Compound; Space group; Method; Net magnetic moment per formula unit [μB]
Sr2Al2Se5; C2/c; r2SCAN meta-GGA; 0.00